DFT results

In₄AuNi₂, film with its surfaces parallel to the (101̄1) planes, ~7 Å thick, indexed on the ordered crystal's axes, outermost In replaced by Ag / PBEsol+DMFT / Sommerfeld coefficient γ: 11.648 mJ/(mol K²)
PdRuSi₂ in Pmc2₁ / PBEsol+DMFT / Sommerfeld coefficient γ: 0.992 mJ/(mol K²)
Ru3Zn in P4/mmm / PBEsol+DMFT / Sommerfeld coefficient γ: 13.988 mJ/(mol K²)
Cr2FeGaN in P4/mmm, +2.4% biaxial strain in the (001) plane, other dimensions held / PBEsol+DMFT / Sommerfeld coefficient γ: 47.975 mJ/(mol K²)
Co2AuSn in P4/mmm, -1% biaxial strain in the (100) plane / PBEsol+DMFT / Sommerfeld coefficient γ: 33.748 mJ/(mol K²)
Mo₃N₂ in R3̄c / PBEsol+DMFT / Sommerfeld coefficient γ: 8.795 mJ/(mol K²)
Mn₆PtFe in P6̄m2 / PBEsol+DMFT / Sommerfeld coefficient γ: 40.216 mJ/(mol K²)
Au₂Ti in I4/mmm / PBEsol+DMFT / Sommerfeld coefficient γ: 6.861 mJ/(mol K²)
CuMo₂Al₃ in P4/mmm, under biaxial strain of +2% in the (001) plane / PBEsol+DMFT / Sommerfeld coefficient γ: 9.654 mJ/(mol K²)
RuFe₃Y₂As₂P₂ in C2 / PBEsol+DMFT / Sommerfeld coefficient γ: 16.04 mJ/(mol K²)
corundum-type Ti2O3 in R-3c / PBEsol+DMFT / Sommerfeld coefficient γ: 7.020 mJ/(mol K²)
Mn₂CoFe₃ in P4/mmm / PBEsol+DMFT / Sommerfeld coefficient γ: 43.038 mJ/(mol K²)
Ti₂CN in Pnnm, using the Zr₂CN cell parameters / PBEsol+DMFT / Sommerfeld coefficient γ: 4.556 mJ/(mol K²)
AlRuY in P6̄m2 / PBEsol+DMFT / Sommerfeld coefficient γ: 4.839 mJ/(mol K²)
AlGa₂Ti in I4̄m2 / PBEsol+DMFT / Sommerfeld coefficient γ: 3.772 mJ/(mol K²)
PdPt2Sb2 in R-3m / PBEsol+DMFT / Sommerfeld coefficient γ: 4.340 mJ/(mol K²)